r2SCAN with HSE06 band edges run on Cu3VSe4 (space group P-43m), Mn on Cu's site finished: unpaired electrons (charge +1) = 5, unpaired electrons (charge 0) = 4, unpaired electrons (charge -1) = 3
r2SCAN+rVV10 with HSE06 band edges run on ordered SrSe0.75S0.25 (space group P4/mmm), S vacancy (VS) (remark: further charges may be stable) finished: unpaired electrons (charge +2) = 0.00, unpaired electrons (charge +1) = 1, unpaired electrons (charge 0) = 0.00
r2SCAN with HSE06 band edges run on Li2GeO3 (space group Cmc21), C on O's site, site 4a at 0 0.37 0.86 (remark: further charges may be stable) finished: unpaired electrons (charge +4) = 0.00, unpaired electrons (charge 0) = 2, unpaired electrons (charge -1) = 1, unpaired electrons (charge -2) = 0.00
r2SCAN+rVV10 with HSE06 band edges run on ordered Mg0.5Zn0.5Te (space group I-42d), Li atom occupying a Zn lattice site (LiZn) (remark: further charges may be stable) finished: unpaired electrons (charge 0) = 1, unpaired electrons (charge -1) = 0.00
r2SCAN with HSE06 band edges run on ordered MgSe0.2S0.8 (space group I4/mmm), Se vacancy (VSe) (remark: further charges may be stable) finished: unpaired electrons (charge +2) = 0.00, unpaired electrons (charge +1) = 1, unpaired electrons (charge 0) = 0.00
r2SCAN with HSE06 band edges run on RbLiHfS3 (space group Cmcm), Li on Rb's site finished: unpaired electrons (charge +1) = 1, unpaired electrons (charge 0) = 0.00
r2SCAN with HSE06 band edges run on delafossite AlCuO2 (space group R-3m), interstitial H atom (H_i) finished: unpaired electrons (charge +1) = 0.00, unpaired electrons (charge 0) = 1, unpaired electrons (charge -1) = 0.00
r2SCAN with HSE06 band edges run on palmierite (K2PbS2O8), vanadium atom occupying a Pb lattice site (remark: further charges may be stable) finished: unpaired electrons (charge +3) = 0.00, unpaired electrons (charge +2) = 1, unpaired electrons (charge +1) = 2, unpaired electrons (charge 0) = 3
r2SCAN+rVV10 with HSE06 band edges run on Sr2Ge2Se5 (space group P2_1/c), Se vacancy (VSe), site 4e at 0.1 0.09 0.94 (remark: further charges may be stable) finished: unpaired electrons (charge +2) = 0.00, unpaired electrons (charge +1) = 1, unpaired electrons (charge 0) = 0.00, unpaired electrons (charge -2) = 0.00
r2SCAN+rVV10 with HSE06 band edges run on C3H3InO6 (space group P6_3), Mg atom occupying an In lattice site (MgIn) (remark: further charges may be stable) finished: unpaired electrons (charge 0) = 1, unpaired electrons (charge -1) = 0.00
r2SCAN with HSE06 band edges run on Sr2CaMoO6 (space group P21/c), Mo vacancy finished: unpaired electrons (charge +4) = 0.00, unpaired electrons (charge +3) = 1, unpaired electrons (charge +2) = 2, unpaired electrons (charge 0) = 0.00, unpaired electrons (charge -1) = 1, unpaired electrons (charge -2) = 0.00
r2SCAN with HSE06 band edges run on Li5TaO5 (space group C2/m), Ta vacancy (remark: further charges may be stable) finished: unpaired electrons (charge 0) = 1, unpaired electrons (charge -2) = 1, unpaired electrons (charge -3) = 0.00, unpaired electrons (charge -4) = 1, unpaired electrons (charge -5) = 0.00
r2SCAN with HSE06 band edges run on K2ZrB2O6 (space group R-3m), N atom occupying an O lattice site (NO) finished: unpaired electrons (charge 0) = 1, unpaired electrons (charge -1) = 0.00
r2SCAN with HSE06 band edges run on yttrium tin fluoride YSnF7 (space group P2_1/c), Y-on-Sn antisite defect (YSn) (remark: further charges may be stable) finished: unpaired electrons (charge 0) = 1, unpaired electrons (charge -1) = 0.00
r2SCAN+rVV10 with HSE06 band edges run on antifluorite Na2Se, vanadium atom occupying a Na lattice site finished: unpaired electrons (charge +2) = 2, unpaired electrons (charge +1) = 3, unpaired electrons (charge 0) = 4
r2SCAN with HSE06 band edges run on Ba3MgTa2O9 (space group P-3m1), N on O's site, site 3e at 0.5 0 0 finished: unpaired electrons (charge +2) = 1, unpaired electrons (charge +1) = 2, unpaired electrons (charge 0) = 1, unpaired electrons (charge -1) = 0.00
r2SCAN+rVV10 with HSE06 band edges run on Ga2TeS4 (space group I4/m), Ga vacancy (remark: further charges may be stable) finished: unpaired electrons (charge +2) = 1, unpaired electrons (charge 0) = 3, unpaired electrons (charge -1) = 2, unpaired electrons (charge -2) = 1, unpaired electrons (charge -3) = 0.00
r2SCAN with HSE06 band edges run on MgCa2Li4Si2N6 (space group C2/m), Na atom occupying a Ca lattice site (NaCa) (remark: further charges may be stable) finished: unpaired electrons (charge 0) = 1, unpaired electrons (charge -1) = 0.00
r2SCAN+rVV10 with HSE06 band edges run on barium antimonide Ba5Sb4 (space group Cmce), Te atom occupying a Sb lattice site (TeSb), site 8d at 0.2 0 0 finished: unpaired electrons (charge +1) = 0.00, unpaired electrons (charge 0) = 1, unpaired electrons (charge -1) = 0.00
r2SCAN with HSE06 band edges run on tetragonal PbTiO3 (space group P4mm), N on O's site, site 2c at 0.5 0 0.35 finished: unpaired electrons (charge +3) = 0.00, unpaired electrons (charge +2) = 1, unpaired electrons (charge +1) = 0.00, unpaired electrons (charge -1) = 0.00
r2SCAN+rVV10 with HSE06 band edges run on cesium copper sulfide CsCuS4 (space group P2_12_12_1), P atom occupying a S lattice site (PS), site 4a at 0.15 0.36 0.85 finished: unpaired electrons (charge +1) = 0.00, unpaired electrons (charge 0) = 1, unpaired electrons (charge -1) = 0.00
r2SCAN with HSE06 band edges run on 8H-SiC (space group P63mc), B on Si's site, site 2b at 1/3 2/3 0.75 (remark: further charges may be stable) finished: unpaired electrons (charge 0) = 1, unpaired electrons (charge -1) = 0.00
r2SCAN with HSE06 band edges run on V2O5 (space group Cc), V vacancy, site 4a at 0 0.13 0 finished: unpaired electrons (charge +3) = 0.00, unpaired electrons (charge +2) = 1, unpaired electrons (charge +1) = 0.00, unpaired electrons (charge -1) = 2, unpaired electrons (charge -5) = 0.00
r2SCAN with HSE06 band edges run on β-Al2Ca3N4, C atom occupying a N lattice site (CN), site 8f at 0.12 0.32 0.02 finished: unpaired electrons (charge +1) = 2, unpaired electrons (charge 0) = 1, unpaired electrons (charge -1) = 0.00
r2SCAN with HSE06 band edges run on CuPt-ordered In0.5Ga0.5P (space group R3m), O atom occupying a P lattice site (OP), site 3a at 0 0 0.62 finished: unpaired electrons (charge +1) = 0.00, unpaired electrons (charge 0) = 1, unpaired electrons (charge -1) = 0.00
r2SCAN with HSE06 band edges run on m-HfO2, Ni atom occupying a Hf lattice site (NiHf) finished: unpaired electrons (charge +2) = 0.00, unpaired electrons (charge 0) = 0.00, unpaired electrons (charge -1) = 1, unpaired electrons (charge -2) = 2, unpaired electrons (charge -4) = 0.00
r2SCAN with HSE06 band edges run on strontium gallium tantalum oxide Sr2GaTaO6 (space group I4/m), F atom occupying an O lattice site (FO), site 8h at 0.22 0.28 0 (remark: further charges may be stable) finished: unpaired electrons (charge +1) = 0.00, unpaired electrons (charge 0) = 1
r2SCAN with HSE06 band edges run on InMg2PN4 (space group Pmn2_1), Zn atom occupying an In lattice site (ZnIn) (remark: further charges may be stable) finished: unpaired electrons (charge 0) = 1, unpaired electrons (charge -1) = 0.00
r2SCAN with HSE06 band edges run on beta-Si3N4, Pt atom occupying a Si lattice site (PtSi) finished: unpaired electrons (charge -4) = 0.00
r2SCAN+rVV10 with HSE06 band edges run on Ba5SnTe6 (space group C2/m), interstitial Ba (remark: further charges may be stable) finished: unpaired electrons (charge +2) = 0.00, unpaired electrons (charge +1) = 1, unpaired electrons (charge 0) = 0.00
r2SCAN with HSE06 band edges run on Si2(CN2)N2 (space group Aea2), Sn on C's site (remark: further charges may be stable) finished: unpaired electrons (charge +2) = 0.00, unpaired electrons (charge +1) = 1, unpaired electrons (charge 0) = 0.00, unpaired electrons (charge -1) = 1, unpaired electrons (charge -2) = 0.00
r2SCAN with HSE06 band edges run on strontium titanium oxide Sr6TiO8 (space group Fm-3m), Nb atom occupying a Ti lattice site (NbTi) (remark: further charges may be stable) finished: unpaired electrons (charge +1) = 0.00, unpaired electrons (charge 0) = 1